Rh₄CoNi₄ (I4/mmm, no. 139) by LDA => total spin moment 4.71 μB per formula unit
Ac₃InS₆ (Cmc2₁, no. 36) by r²SCAN+rVV10 => magnetic moment 0.00 μB/formula unit
MoIrB (Pnma) by r2SCAN => total spin moment 0.00 μB/formula unit
scheelite-type CaZnF₄ by PBE0 => magnetic moment 0.00 μB per formula unit
Mn₃SnAs (P-4m2, no. 115) by HISS => net magnetic moment 0.00 μB/formula unit
Ta9Si2B9 (Cmmm) by r2SCAN => net moment m per formula unit 0.00 μB
Co₂In (P6₃/mmc, no. 194) by optB88-vdW (remark: another spin order may be lower) => net moment per formula unit 2.40 μB
LaCuSb₂ (P4/nmm, no. 129) by r2SCAN => total magnetic moment 0.00 μB per formula unit
NiPdPt (Cmcm) by r2SCAN => magnetic moment 1.68 μB per formula unit
Zr₆VCrMn₈ (I4/mmm, no. 139) by PBEsol (remark: doubtful; another spin order may be lower) => total spin moment per formula unit 2.75 μB
Ag₅TlSe (P4/nmm, no. 129) by r²SCAN+rVV10 => magnetic moment 0.00 μB/formula unit
CoMnBO₅ (P6₃mc, no. 186) by r²SCAN+U => total spin moment 0.00 μB per formula unit
CsBaAs (F-43m, no. 216) by r2SCAN => net magnetic moment 0.00 μB per formula unit
Heusler Ni₂MnGe (Fm-3m, no. 225) by PBE => net magnetic moment 3.91 μB/formula unit
Gd2Cu9Al (Cmmm) by PBE+U => magnetic moment 0.00 μB/formula unit
Mn₆FeGaN₂ (Fm-3m, no. 225) by rMS-RPBEl (remark: other calculations of this phase find no net moment) => magnetic moment 12.30 μB per formula unit